Simulation summary

| Compound | Functional | Remark | Result |
|---|---|---|---|
| monolayer PtTe2 on TaN(100) | r2SCAN+rVV10 | the sheet didn't stay whole | interfacial separation d_int 2.81 Å; contact work function 3.15 eV; vacuum level shift on adding the 2D layer 1.37 eV |
| In(101)/wolframite-type MgWO4(010) | r2SCAN+rVV10 | - | equilibrium interface separation d_eq 2.82 Å |
| Bi(0001)/SiC(10−10) (4H type) | r2SCAN+rVV10 | - | equilibrium interface separation d_eq 1.72 Å |
| ML phosphorene contacted by TaN(100) | r2SCAN+rVV10 | the sheet didn't stay whole | interfacial separation d_int 2.502 Å; contact work function 3.113 eV; vacuum level shift on adding the 2D layer 1.220 eV |
| Cr(110) on LiNbO3(11−20) (lithium niobate structure) | r2SCAN+rVV10 | - | equilibrium interface separation d_eq 1.29 Å |
| Au(001)/andalusite-type Al2SiO5(001) | r2SCAN+rVV10 | - | equilibrium interface separation d_eq 2.05 Å |
| Cu(111) on TiO2(100) (rutile structure) | r2SCAN+rVV10 | - | equilibrium interface separation d_eq 1.90 Å |